DFT results

| Compound | Symmetry | Theory | Remark | K/μ | Longitudinal speed of sound [km s⁻¹] | Transverse sound velocity [km s⁻¹] | Mean sound speed [km s⁻¹] | ΘD [K] | Minimum lattice thermal conductivity κ_min [W/m-K] |
|---|---|---|---|---|---|---|---|---|---|
| LaYO3 | C2 | r2SCAN meta-GGA | - | 2.56 | 5.98 | 3.03 | 3.40 | 396 | 1.0 |
| rhombohedral HgMgSSe | R3m | r²SCAN+rVV10 | - | 3.59 | 3.73 | 1.68 | 1.89 | 191 | 0.45 |
| rhombohedral B2CrO6Zn | R-3 | r²SCAN+U | - | 2.28 | 8.04 | 4.23 | 4.73 | 682 | 2.2 |
| monoclinic Ba2Gd2O13Si4 | C2/c | r2SCAN meta-GGA | - | 1.78 | 5.45 | 3.09 | 3.43 | 427 | 1.1 |
| tetragonal B4Co4NbY | P4/mmm | r2SCAN meta-GGA | metallic, and in good metals electrons carry most of the heat | 1.39 | 7.35 | 4.45 | 4.92 | 666 | 1.9 |
| FeBPO4(OH)2 | P3221 | r²SCAN+U | - | 2.47 | 6.81 | 3.49 | 3.91 | 551 | 1.7 |
| MgPd4Cu | C2/m | r2SCAN meta-GGA | metallic, and in good metals electrons carry most of the heat | 3.31 | 4.62 | 2.15 | 2.42 | 295 | 0.84 |
| monoclinic CaLaSe4Sr2 | P2/m | r²SCAN+rVV10 | metallic, and in good metals electrons carry most of the heat | 1.62 | 4.54 | 2.64 | 2.93 | 286 | 0.59 |
| orthorhombic FeGeOS | P2_12_12_1 | r2SCAN meta-GGA | - | 1.90 | 4.44 | 2.47 | 2.75 | 313 | 0.76 |
| hexagonal B6Sc2Zr | P6/mmm | r2SCAN meta-GGA | metallic, and in good metals electrons carry most of the heat | 0.98 | 10.6 | 6.96 | 7.62 | 1049 | 2.9 |
| C10H16Cu3N10Zn | P-1 | r²SCAN+rVV10 | - | 2.53 | 3.86 | 1.96 | 2.20 | 301 | 0.92 |
| monoclinic AgCoF6Zn | Cc | r²SCAN+U | - | 3.85 | 3.93 | 1.73 | 1.95 | 245 | 0.73 |
| Y6SiSe3S2 | C2/m | r2SCAN meta-GGA | metallic, and in good metals electrons carry most of the heat | 1.61 | 5.42 | 3.16 | 3.51 | 365 | 0.80 |
| monoclinic Te6TiV2 | C2/m | r²SCAN+rVV10 | metallic, and in good metals electrons carry most of the heat | 1.91 | 3.03 | 1.68 | 1.88 | 188 | 0.40 |
| monoclinic silver bichromate | C2/m | r2SCAN meta-GGA | - | 3.36 | 4.05 | 1.87 | 2.11 | 258 | 0.73 |
| LaAlH6 | R-3m | r2SCAN meta-GGA | - | 1.46 | 5.98 | 3.58 | 3.96 | 553 | 1.6 |